{"formula": "YNi4P2", "sg": "P4_2/mnm", "xc": "r²SCAN", "cell volume V (14 atoms) [Å³]": 178.2}
{"formula": "BiMgS2Cl", "sg": "C2/m", "xc": "r²SCAN", "cell volume V (Z = 4) [Å³]": 461.0, "volume per atom [Å³]": 23.05}
{"formula": "Ti3MnB4", "sg": "Pm", "xc": "r²SCAN", "cell volume V (Z = 1) [Å³]": 80.32}
{"formula": "SrCa14Y", "sg": "Amm2", "xc": "r²SCAN", "cell volume V (32 atoms) [Å³]": 1381}
{"formula": "monoclinic ZrO2", "sg": "P2_1/c", "xc": "HSE06", "cell volume V [Å³]": 140.5, "number of formula units Z": 4, "volume per atom [Å³]": 11.71}
{"formula": "CuCoF6", "sg": "P2/c", "xc": "r²SCAN+U", "cell volume V [Å³]": 183.8, "number of formula units Z": 2, "volume per atom [Å³]": 11.49}
{"formula": "Mg3ZrRh3", "sg": "Cmmm", "xc": "r²SCAN", "cell volume V [Å³]": 492.5, "number of atoms in the cell": 28}
{"formula": "ScFe6Al6", "sg": "Immm", "xc": "r²SCAN", "cell volume V [Å³]": 356.7, "number of atoms in the cell": 26}
{"formula": "Sc3B2N5", "sg": "I-4m2", "xc": "r²SCAN", "cell volume V (20 atoms) [Å³]": 210.9}
{"formula": "ZnAs2", "sg": "I4_122", "xc": "OFR2", "cell volume V [Å³]": 251.3, "number of atoms in the cell": 12}
{"formula": "ScIrO4", "sg": "P2_1/c", "xc": "r²SCAN", "cell volume V (24 atoms) [Å³]": 268.1}
{"formula": "Ti2N2O", "sg": "Fmmm", "xc": "r²SCAN+D3(BJ)-ATM", "cell volume V (20 atoms) [Å³]": 280.2, "volume per atom [Å³]": 14.01}
{"formula": "HfCoGa5", "sg": "P4/mmm", "xc": "r²SCAN+rVV10", "cell volume V (Z = 1) [Å³]": 108.5}
{"formula": "Mo2S3", "sg": "P2_1/m", "xc": "r²SCAN", "cell volume V (10 atoms) [Å³]": 167.0, "volume per atom [Å³]": 16.70}
{"formula": "Ba7Bi3", "sg": "I4/mmm", "xc": "r²SCAN+rVV10", "cell volume V [Å³]": 878.6, "number of atoms in the cell": 20, "volume per atom [Å³]": 43.93}
{"formula": "Nb2S3Te", "sg": "Imm2", "xc": "PBE+D3(BJ)", "cell volume V [Å³]": 494.4, "number of atoms in the cell": 24, "volume per atom [Å³]": 20.60}
{"formula": "Ir4Si3", "sg": "Pnma", "xc": "r²SCAN", "cell volume V [Å³]": 409.1, "number of atoms in the cell": 28, "volume per atom [Å³]": 14.61}
{"formula": "Ni6CoSb", "sg": "P-6m2", "xc": "r²SCAN", "cell volume V [Å³]": 92.82, "number of atoms in the cell": 8, "volume per atom [Å³]": 11.60}
{"formula": "Ga3PSb2", "sg": "P3m1", "xc": "GGA-PBEsol", "cell volume V (Z = 1) [Å³]": 153.9}
{"formula": "Sr2CdAs2", "sg": "Cmc2_1", "xc": "HSE06", "cell volume V [Å³]": 581.4, "number of atoms in the cell": 20, "volume per atom [Å³]": 29.07}
{"formula": "InGaAsSb", "sg": "Pm", "xc": "GGA-PBEsol", "cell volume V [Å³]": 226.9, "number of atoms in the cell": 8, "volume per atom [Å³]": 28.36}
{"formula": "CuAgP", "sg": "F-43m", "xc": "r²SCAN+SOC", "cell volume V (12 atoms) [Å³]": 192.7, "volume per atom [Å³]": 16.06}
{"formula": "trigonal Se", "sg": "P3221", "xc": "LDA", "remark": "doubtful: it relaxed to a cell whose proportions differ from the given one's by over 8%", "cell volume V (3 atoms) [Å³]": 69.09}
{"formula": "SnSb2O6", "sg": "C2/c", "xc": "PET-OMat-S (machine-learned potential)", "cell volume V [Å³]": 481.6, "number of atoms in the cell": 36}
{"formula": "Be4Si3CN8", "sg": "C2", "xc": "PET-OMAD-S (machine-learned potential)", "cell volume V (32 atoms) [Å³]": 258.7}
{"formula": "Ag3VSe4", "sg": "P-43m", "xc": "HSE06", "remark": "doubtful: two programs disagree under PBEsol", "cell volume V [Å³]": 243.7, "number of formula units Z": 1}
{"formula": "TaNbCr4Mo2", "sg": "P-4m2", "xc": "PET-OMat-S (machine-learned potential)", "cell volume V [Å³]": 114.6, "number of atoms in the cell": 8}
{"formula": "Bi12RhTa2ReO28", "sg": "P1", "xc": "HSE06", "cell volume V (Z = 1) [Å³]": 659.1}
{"formula": "Ti4WCo3", "sg": "P4/mmm", "xc": "HSE06", "cell volume V [Å³]": 108.8, "number of atoms in the cell": 8}
{"formula": "Ru2Pd3Sb5", "sg": "P2_1/m", "xc": "r²SCAN+rVV10", "cell volume V (40 atoms) [Å³]": 767.6}
{"formula": "Sr2TiGeO6", "sg": "Fm-3m", "xc": "r²SCAN", "cell volume V [Å³]": 457.6, "number of atoms in the cell": 40}
{"formula": "Al8P3As4Sb", "sg": "Pm", "xc": "optB88-vdW", "cell volume V [Å³]": 371.8, "number of formula units Z": 1}